We ran r2SCAN+U and HSE06 on CoMnCr2O6 (R3, #146) (remark: signs depend on the cell's orientation) and found that its piezoelectric constant e11 is 0.22 C/m², its piezoelectric constant e14 is 0.17 C/m², its piezoelectric constant e15 is 0.17 C/m², its piezoelectric constant e22 is 0.05 C/m², its piezoelectric constant e31 is 0.23 C/m² and its piezoelectric constant e33 is 0.01 C/m².